Simulation summary

Q: What does PBEsol+DMFT at 600 K, paramagnetic give for Pd(AsF₆)₂ (space group P1̄, no. 2)?
A: The largest single-axis instantaneous local moment from dynamical mean-field theory is 1.90 μB, the DMFT long-time local moment along one axis in the paramagnetic state, maximum over sites is 1.86 μB and the paramagnetic DFT+DMFT gap is 4.16 eV.